SrCu in Cmcm by DFT-r2SCAN => unit cell volume 226.2 Å³, number of formula units Z 4, volume per atom 28.28 Å³
YTaS4 in C2/c by r²SCAN+rVV10 => unit cell volume 572.9 Å³, number of formula units Z 4
Li4NbO5 in P-1 by DFT-r2SCAN => unit cell volume 186.4 Å³, number of formula units Z 2, volume per atom 9.320 Å³
Mg8La in I4/mmm by DFT-r2SCAN => unit cell volume 447.4 Å³, number of atoms in the cell 18